Task: estimate the r²SCAN result for W₅Sb₄ [I4/m, #87].
Answer: elastic constant C11 151 GPa, elastic constant C12 107 GPa, elastic constant C44 73.5 GPa, elastic constant C66 93.1 GPa and elastic constant C16 25.5 GPa

Q: What does r²SCAN give for V₂TiSi₆ [C222, #21]?
A: The elastic constant C44 is 132 GPa, the elastic constant C55 is 126 GPa and the elastic constant C66 is 156 GPa.

Q: What does r²SCAN give for Cu₅SrP₂ [Immm, #71]?
A: The elastic constant C11 is 162 GPa, the elastic constant C12 is 61.6 GPa, the elastic constant C13 is 73.0 GPa, the elastic constant C22 is 225 GPa, the elastic constant C23 is 48.3 GPa and the elastic constant C33 is 197 GPa.

Task: estimate the r²SCAN result for Sn₂RuZr₆ [P6̄2m, #189].
Answer: elastic constant C11 177 GPa, elastic constant C12 75.5 GPa, elastic constant C13 96.1 GPa, elastic constant C33 144 GPa and elastic constant C44 68.3 GPa

Task: estimate the r²SCAN result for AuAgY₂ [P4/mmm, #123].
Answer: elastic constant C11 123 GPa, elastic constant C12 63.0 GPa, elastic constant C13 63.1 GPa, elastic constant C33 120 GPa, elastic constant C44 34.6 GPa and elastic constant C66 34.2 GPa

Q: What does r²SCAN give for Zn₃Mg₉La [C2/m, #12]?
A: The elastic constant C46 is -0.9 GPa.

Task: estimate the r²SCAN result for AlFe₃Ta₂ [P6₃/mmc, #194].
Answer: elastic constant C11 387 GPa, elastic constant C12 102 GPa, elastic constant C13 90.8 GPa, elastic constant C33 356 GPa and elastic constant C44 77.6 GPa

Q: What does r²SCAN give for SnCdO₃ [Pnma, #62]?
A: The elastic constant C44 is 78.2 GPa, the elastic constant C55 is 82.8 GPa and the elastic constant C66 is 80.2 GPa.

Q: What does r²SCAN give for Ga₂Zn₄Mg₃ [C2/m, #12]?
A: The elastic constant C11 is 100 GPa, the elastic constant C12 is 36.9 GPa, the elastic constant C13 is 62.4 GPa, the elastic constant C22 is 143 GPa, the elastic constant C23 is 44.6 GPa and the elastic constant C33 is 72.0 GPa.

Q: What does r²SCAN give for AgZr₂Mg₂ [I4/mmm, #139]?
A: The elastic constant C11 is 120 GPa, the elastic constant C12 is 32.0 GPa, the elastic constant C13 is 54.7 GPa, the elastic constant C33 is 107 GPa, the elastic constant C44 is 57.5 GPa and the elastic constant C66 is 17.7 GPa.

Task: estimate the r²SCAN result for NbYCa₂O₆ [Pc, #7].
Answer: elastic constant C46 3.6 GPa

Task: estimate the r2SCAN+U result for Fe₄BaSb₂O₁₂ [I4/m, #87] (remark: elastically unstable).
Answer: elastic constant C16 -27.1 GPa

Q: What does r²SCAN give for Co₂NbScSb₂ [Pmn2₁, #31]?
A: The elastic constant C44 is 76.0 GPa, the elastic constant C55 is 74.7 GPa and the elastic constant C66 is 102 GPa.

Q: What does r2SCAN+rVV10 give for La₆SiP₂Se₃ [C2/m, #12]?
A: The elastic constant C11 is 162 GPa, the elastic constant C12 is 25.5 GPa, the elastic constant C13 is 30.5 GPa, the elastic constant C22 is 127 GPa, the elastic constant C23 is 67.4 GPa and the elastic constant C33 is 120 GPa.

Q: What does r2SCAN+rVV10 give for C₆H₁₆Cu₂N₂O₁₂ [P1̄, #2]?
A: The elastic constant C24 is 4.2 GPa, the elastic constant C25 is -4.4 GPa, the elastic constant C26 is 4.6 GPa, the elastic constant C34 is 9.7 GPa, the elastic constant C35 is -19.1 GPa and the elastic constant C36 is -7.7 GPa.

Q: What does r2SCAN+U give for Sr2PbO4-type Mn₂GeO₄?
A: The elastic constant C11 is 339 GPa, the elastic constant C12 is 160 GPa, the elastic constant C13 is 86.4 GPa, the elastic constant C22 is 245 GPa, the elastic constant C23 is 121 GPa and the elastic constant C33 is 333 GPa.

Task: estimate the r2SCAN+rVV10 result for Zn₃Te₂Se [Cc, #9].
Answer: elastic constant C46 -9.2 GPa

Task: estimate the r²SCAN result for ZnAs [Cm].
Answer: elastic constant C11 127 GPa, elastic constant C12 58.1 GPa, elastic constant C13 27.3 GPa, elastic constant C22 143 GPa, elastic constant C23 20.4 GPa and elastic constant C33 108 GPa

Task: estimate the r²SCAN result for Zn₂PtMg₈ [C2/m, #12].
Answer: elastic constant C44 43.1 GPa, elastic constant C55 21.2 GPa, elastic constant C66 27.3 GPa, elastic constant C15 -10.9 GPa, elastic constant C25 -2.4 GPa and elastic constant C35 9.5 GPa

Q: What does r²SCAN give for Ca2NiCuGa [Imm2]?
A: The elastic constant C11 is 116 GPa, the elastic constant C12 is 34.2 GPa, the elastic constant C13 is 56.0 GPa, the elastic constant C22 is 85.1 GPa, the elastic constant C23 is 28.4 GPa and the elastic constant C33 is 94.4 GPa.

Task: estimate the r²SCAN result for Al₄Ni₂HfSc [Amm2, #38].
Answer: elastic constant C11 195 GPa, elastic constant C12 114 GPa, elastic constant C13 73.3 GPa, elastic constant C22 242 GPa, elastic constant C23 56.9 GPa and elastic constant C33 250 GPa

Task: estimate the r2SCAN+rVV10 result for InK₂P₂S₇ [C2/m, #12] (remark: elastically unstable).
Answer: elastic constant C44 -1.5 GPa, elastic constant C55 11.7 GPa, elastic constant C66 5.6 GPa, elastic constant C15 -2.0 GPa, elastic constant C25 1.6 GPa and elastic constant C35 -0.1 GPa

Q: What does r2SCAN+rVV10 give for C₁₂HNF₁₀ [C2, #5]?
A: The elastic constant C11 is 48.5 GPa, the elastic constant C12 is 4.8 GPa, the elastic constant C13 is 12.4 GPa, the elastic constant C22 is 31.6 GPa, the elastic constant C23 is 14.4 GPa and the elastic constant C33 is 21.6 GPa.

Q: What does r2SCAN+rVV10 give for Au2In2Se3S [C2]?
A: The elastic constant C46 is 8.5 GPa.